Simulation summary

formula & space group & method & remark & theoretical absorption onset energy minus bandgap [eV] & photon energy hν at the 10 per micron onset of direct absorption [eV] & linear absorption coefficient (direct transitions, 589 nm) [per μm] & theoretical maximum power conversion efficiency of a 0.5 μm thick solar cell from direct absorption [%] \\
\hline
Li2CePmSe4 & P2/m & r2SCAN shifted to the HSE06 gap & 4f levels left out & 0.30 & 4.40 & 0.00 & 7.8 \\
SrNb2S4 & Pbcm & r2SCAN shifted to the HSE06 gap & - & 0.63 & 1.97 & 18 & 16.6 \\
CsNpBr6 & C2/c & r2SCAN+rVV10 shifted to the HSE06 gap & - & 0.12 & 2.46 & 1.7 & 23.6 \\
Sr3US6 & R-3c & r2SCAN+rVV10 shifted to the HSE06 gap & - & 0.44 & 2.77 & 0.00 & 12.1 \\